DFT results

According to r2SCAN meta-GGA, Li6CdF12 (space group R-3) has a nearest-neighbour Li–F distance of 1.97 angstrom and a nearest-neighbour Cd–F distance of 2.16 angstrom. According to r2SCAN+rVV10, EuGdAgTe₃ (space group #11) has a mean Bader atomic volume of silver of 20.9 Å3, a mean Bader atomic volume of europium of 22.0 Å3, a mean Bader atomic volume of gadolinium of 18.5 Å3 and a mean Bader atomic volume of tellurium of 41.2 Å3.